First-principles data

Sc$_{3}$NiGa$_{3}$ (#12) was studied in DFT-r2SCAN, where its unit cell volume equals 507.9 Å³ and its number of atoms in the cell equals 28.
Within DFT-HSE06, SrMn11SeS11 (Cm) is found to have a unit-cell volume (Z = 2) of 894.2 Å³.
Ni20AlB14 (Fm-3m) was studied in DFT-r2SCAN, where its unit cell volume (Z = 4) equals 1184 Å³.
SrGeH$_{6}$ (#166) was studied in DFT-PBEsol, where its unit cell volume (hexagonal axes, Z = 3) equals 240.1 Å³.
Within DFT-HSE06, half-Heusler NbIrGe (#216) is found to have a unit cell volume (Z = 4) of 212.2 Å³.
Sc3Au4 (I4/mmm) was studied in PET-OMAD-S (machine-learned potential), where its cell volume V equals 262.2 Å³ and its number of formula units Z equals 2.
Within r²SCAN+SOC, Ca$_{2}$Pd$_{2}$Si (#71) is found to have a conventional cell volume of 207.4 Å³, a number of formula units Z of 2 and a volume per atom of 20.74 Å³.
Ti$_{2}$CuGe (#123) was studied in DFT-r2SCAN, where its unit cell volume (Z = 1) equals 58.75 Å³.